DFT results

We ran r2SCAN on BaB₆ [Pm-3m, #221] and found that its single-axis rms displacement u_rms (Ba, 298 K) is 0.065 angstrom and its single-axis rms displacement u_rms (B, 298 K) is 0.062 angstrom.
We ran HSE06 on a sheet of Cu2CrS4 [P-42m] (3 layers) and found that its valence band maximum below the vacuum level is 5.98 eV.
When NiLi₂P₂O₇ [P2₁, #4] is calculated with HSE06, the computed band gap Eg is 5.88 eV.
We ran r2SCAN+rVV10 on F-43m ZnTe(110) on Pnma Sr3GeO(100) and found that its ideal work of separation is 1.22 J m-2, its shortest nearest-neighbor distance across the interface is 2.27 angstrom and its interfacial dipole is 2.16 eV.
When Ru₃Co [P-6m2, #187] is calculated with r2SCAN, the F_vib(50 K) is 36 meV per atom, the F_vib(100 K) is 34 meV per atom, the F_vib(200 K) is 20 meV per atom, the F_vib(298 K) is -5 meV per atom, the F_vib(600 K) is -123 meV per atom and the F_vib(1000 K) is -339 meV per atom.
We ran HSE06 on C13H15NO4S [P21] and found that its computed smallest direct gap is 4.52 eV and its computed Eg^SOC is 4.44 eV.
When aluminum substituting for zinc (Al(Zn)) in ZnSr₂S₃ [Pnma, #62] (in the growth environment that most promotes this defect) is calculated with r2SCAN with HSE06 band edges (remark: further charges may be stable), the ΔEf(q = +1) with the Fermi energy at the VBM is -2.05 eV.
When Al₄Nb₃Ti₂ [C2/m, #12] is calculated with r2SCAN, the ε″ (interband, 0.5 eV) is 69, the ε″ (interband, 0.75 eV) is 51, the ε″ (interband, 1 eV) is 48, the ε″ (interband, 1.25 eV) is 38, the ε″ (interband, 1.5 eV) is 30 and the ε″ (interband, 2 eV) is 22.
When FeNbY₂Si₂ [P-4m2, #115] is calculated with r2SCAN, the Fe–Si nearest-neighbor distance is 2.60 angstrom, the Nb–Si nearest-neighbor distance is 2.60 angstrom and the Y–Si nearest-neighbor distance is 2.95 angstrom.
When PuCuRbS₃ [Cmcm, #63] is calculated with r2SCAN+rVV10, the hull distance is 0.0 meV per atom, the cohesive energy Ec is 4.49 eV per atom, the density is 5.57 g/cc and the ΔHf (incl. SOC) is -1.515 eV per atom.
We ran HSE06 on CrRu5Si4 [P4/mmm] (remark: not the ground state; doubtful) and found that its spin polarisation of the electronic states near the Fermi level is 25.66 %.
We ran r2SCAN on Pd₄Ca₅ [Pnma, #62] and found that its average partial charge on calcium by Bader partitioning is 1.32 e and its average partial charge on palladium by Bader partitioning is -1.65 e.
We ran r2SCAN+rVV10 with HSE06 band edges on F-43m ZnTe(110) on I-4 ZnIn2Te4(100) and found that its VBM of the film relative to the substrate is 0.655 eV and its CBM of the film relative to the substrate is 1.24 eV.
We ran HSE06 on Ni5GaSe8 [F-43m] and found that its computed band gap Eg is 0.00 eV.
When CuLiNaF₆ [P312, #149] is calculated with HSE03, the total magnetic moment per atom is 0.11 Bohr magnetons per atom.
When interstitial hydrogen (Hᵢ) in baddeleyite-type NbON (in the growth environment that most promotes this defect) is calculated with r2SCAN with HSE06 band edges, the energy of defect formation with the Fermi level at the gap centre is 0.57 eV.
We ran HSE06 on fluorine substituting for oxygen (F(O)) in tetragonal SnSrO₃ (site at 0 0 0.25, multiplicity 4, Wyckoff letter a) and found that its (1+/0) CTL above the VBM is 3.47 eV and its (1+/0) CTL below the CBM is 0.01 eV.
We ran r2SCAN+rVV10 on Fm-3m Ir(100) on P42/mnm RuO2(110), fit 3 and found that its ideal work of separation is 2.72 J m-2, its shortest nearest-neighbor distance across the interface is 1.86 angstrom and its contact potential difference Φ(film) − Φ(substrate) is 0.223 eV.
We ran HSE06 + SOC on conduction-band electrons in SnGe₂F₆ [C2/c, #15] and found that its thermoelectric power (TEP) at 600 K with doping of 1e+18 per cubic centimetre is -652 μV K⁻¹, its thermoelectric power (TEP) at 600 K with doping of 1e+19 per cubic centimetre is -454 μV K⁻¹, its thermoelectric power (TEP) at 600 K with doping of 1e+20 per cubic centimetre is -261 μV K⁻¹ and its thermoelectric power (TEP) at 600 K with doping of 1e+21 per cubic centimetre is -99 μV K⁻¹.
When valence-band holes in Zn₂SrN₂ [P-3m1, #164] is calculated with HSE06 + SOC, the peak thermoelectric power factor per relaxation time at 300 K for a thermopower magnitude of 100 μV/K or more is 10 ×10¹⁰ W/(m K² s).
We ran r2SCAN on the (11-20) AcNaPo₂ surface [R-3m, #166] (7.2 Å thin film) and found that its surface formation energy is 0.60 J m-2.
We ran MS0 on Mg₄ZnSiAl₄ [Pmma, #51] (m/n superlattice, m = 2, n = 2) and found that its formation energy is 0.06 eV per atom.
We ran r2SCAN on Zn₃Sr₂O₅ [Amm2, #38] and found that its density is 5.16 g/cc, its decomposition energy ΔEd (compound minus competing phases) is 107 meV per atom and its cohesive energy Ec is 4.30 eV per atom.
We ran r2SCAN-L on HgCd₂MgSeTe₃ [Cm, #8] and found that its formation energy is -0.57 eV per atom.